{"compound": "Ir(111)–SrF2(110) (fluorite type) interface", "method": "r2SCAN+rVV10 with HSE06 band edges", "Schottky barrier to the conduction band [eV]": 4.84}
{"compound": "Fm-3m HfN(100) on Pnnm PtO2(110)", "method": "r2SCAN+rVV10 with HSE06 band edges", "remark": "this method failed a lab check: a barrier's change between two metals on one substrate", "Schottky barrier to the conduction band [eV]": 0.94, "Schottky barrier to the valence band [eV]": 1.17}
{"compound": "WSi2/Si(110) Schottky contact, with segregated Al", "method": "r2SCAN with HSE06 band edges", "remark": "this method failed its lab check", "Schottky barrier to the conduction band [eV]": 0.58, "Schottky barrier to the valence band [eV]": 0.54}
{"compound": "P6_3/mmc Zn(10-10) on top of R-3 ZnPdF6(01-12)", "method": "r2SCAN+rVV10 with HSE06 band edges", "remark": "this method failed a lab check: a barrier's change between two metals on one substrate", "Schottky barrier to the conduction band [eV]": 0.63, "Schottky barrier to the valence band [eV]": 3.27}
{"compound": "P-31m Ta2N(10-10) on top of Fd-3m C(110)", "method": "r2SCAN+rVV10 with HSE06 band edges", "remark": "this method failed a lab check: a barrier's change between two metals on one substrate", "Schottky barrier to the conduction band [eV]": 3.97, "Schottky barrier to the valence band [eV]": 1.34}
{"compound": "Os(0001)–ZrO2(−111) (baddeleyite structure) interface", "method": "r2SCAN+rVV10 with HSE06 band edges", "Schottky barrier to the conduction band [eV]": 2.05}
{"compound": "amorphous Ga2O3 on monolayer MoS2", "method": "r2SCAN with hybrid band edges", "remark": "a learned potential made the glass; this method failed its lab check", "electron tunneling barrier [eV]": 0.221, "hole tunneling barrier [eV]": 2.376}
{"compound": "P4/mmm TiAl(101) on top of P-1 In4Sn3O12(001)", "method": "r2SCAN+rVV10 with HSE06 band edges", "remark": "this method failed a lab check: a barrier's change between two metals on one substrate", "Schottky barrier to the conduction band [eV]": -0.59, "Schottky barrier to the valence band [eV]": 3.37}